{"compound": "C2 Ge1 Si1", "space_group": "P-6m2, no. 187", "method": "r²SCAN+rVV10", "unit cell volume [Å³]": 60.51, "number of atoms in the cell": 4}
{"compound": "Ba4 Ge4 Si1 Sn3", "space_group": "P1, no. 1", "method": "PET-OMat-S (machine-learned potential)", "unit cell volume [Å³]": 376.5, "number of atoms in the cell": 12}
{"compound": "beta-CdTeO3", "space_group": "Pnma, no. 62", "method": "r²SCAN+rVV10", "unit cell volume [Å³]": 1179, "number of atoms in the cell": 80, "volume per atom [Å³]": 14.74}
{"compound": "Cl3 I1 Pd1 Rb2", "space_group": "Amm2, no. 38", "method": "r2SCAN", "unit cell volume (Z = 2) [Å³]": 490.3, "volume per atom [Å³]": 35.02}
{"compound": "Fe1 P1 Pd1", "space_group": "P4/nmm, no. 129", "method": "r2SCAN", "unit cell volume [Å³]": 82.86, "number of formula units Z": 2}
{"compound": "Au1 Pt1", "space_group": "Pmmn, no. 59", "method": "LDA", "unit cell volume [Å³]": 62.42, "number of atoms in the cell": 4}
{"compound": "gamma2′-AuCd", "method": "AM05", "unit cell volume (Z = 2) [Å³]": 73.44, "volume per atom [Å³]": 18.36}
{"compound": "Ni1 Pd1 Sn1", "space_group": "P4/nmm, no. 129", "method": "HISS", "unit cell volume (Z = 2) [Å³]": 93.43}
{"compound": "Mo1 O3", "space_group": "Pnna, no. 52", "method": "PBEsol", "unit cell volume (Z = 4) [Å³]": 219.8, "volume per atom [Å³]": 13.74}
{"compound": "Mn2 Si1 Sn1", "space_group": "Cmmm, no. 65", "method": "PBEsol", "unit cell volume [Å³]": 105.7, "number of atoms in the cell": 8, "volume per atom [Å³]": 13.21}
{"compound": "La3 N1 S3", "space_group": "Pnma, no. 62", "method": "r²SCAN+D4", "unit cell volume [Å³]": 670.9, "number of atoms in the cell": 28}
{"compound": "Au1 Mg3", "space_group": "P63/mmc, no. 194", "method": "optB88-vdW", "unit cell volume (Z = 2) [Å³]": 164.4, "volume per atom [Å³]": 20.55}
{"compound": "Cd2 Cs1 P2 Rb1", "space_group": "P-3m1, no. 164", "method": "r²SCAN+D4+SOC", "unit cell volume (6 atoms) [Å³]": 186.0}
{"compound": "O1 Pt2 Y4", "space_group": "P21/m, no. 11", "method": "r2SCAN", "unit cell volume [Å³]": 327.6, "number of formula units Z": 2}
{"compound": "C16 Sn1 Ta8 Ti7", "space_group": "P-1, no. 2", "method": "r2SCAN", "unit cell volume [Å³]": 346.9, "number of formula units Z": 1}
{"compound": "As1 Ca1 Zn1", "space_group": "C2/m, no. 12", "method": "HSE06", "unit cell volume (Z = 4) [Å³]": 276.7}